Compound & Symmetry & Theory & Result \\
\hline
rhombohedral VCr$_{2}$ScS$_{6}$ & #148 & r²SCAN+rVV10 & conventional cell volume (hexagonal axes, Z = 3) 550.2 Å³ \\
TiIr2O6 & Pbcn & DFT (r2SCAN) & cell volume V 378.0 Å³; number of atoms in the cell 36; volume per atom 10.50 Å³ \\